rubidium lead sulfide (Rb$_2$Pb$_2$S$_3$) (#12) by DFT (PBE) -> magnetic moment 0.00 μB per formula unit
rubidium manganese bromide (Rb$_3$MnBr$_5$) (#63) by r2SCAN+rVV10 -> net moment per formula unit 0.00 μB
Ca2OsSi2 (C2/m) by r2SCAN meta-GGA -> magnetic moment 0.00 μB/formula unit
yttrium nickel germanide (YNi$_2$Ge$_2$) (#139) by r2SCAN+rVV10 -> magnetic moment 0.00 μB/formula unit
pyrite-type GeO$_2$ by HSE06 hybrid DFT -> total spin moment per formula unit 0.00 μB
intermetallic Mg$_2$Zr$_2$Nb (#139) by r2SCAN meta-GGA -> total magnetic moment 0.00 μB/formula unit
NbSeCl (#160) by DFT (PBE) -> total spin moment per formula unit 0.00 μB
barium manganese tin oxide (Ba$_2$MnSn$_2$O$_7$) (#113) by r2SCAN meta-GGA -> magnetic moment 0.00 μB per formula unit